Computed values

Cs2ZrSe3 in Cmcm
functional: HSE06 hybrid DFT
lowest zone-centre optic mode frequency (negative when imaginary): 23.56 cm^-1

W2Nb in Cmcm, +2.4% biaxial strain parallel to (100)
functional: GGA-PBEsol
lowest zone-centre optic mode frequency (negative when imaginary): 121.2 cm^-1

VAu in P4/mmm
functional: GGA-PBEsol
lowest zone-centre optic mode frequency (negative when imaginary): 160.2 cm^-1

dolomite-type BaB2SnO6, -1.5% equibiaxial strain in (0001), other strain components zero
functional: GGA-PBEsol
lowest zone-centre optic mode frequency (negative when imaginary): 90.77 cm^-1
average high-frequency dielectric constant: 3.308
isotropically averaged refractive index n(λ → ∞): 1.819
extraordinary minus ordinary refractive index: -0.107